Calculated properties

## Ca2ZnGa2 [C2/m, No. 12]
r²SCAN results
conventional cell volume: 457.4 Å³
number of formula units Z: 4

## In2AsSb [Cm, No. 8]
GGA-PBEsol results
conventional cell volume: 197.2 Å³
number of formula units Z: 2
volume per atom: 24.65 Å³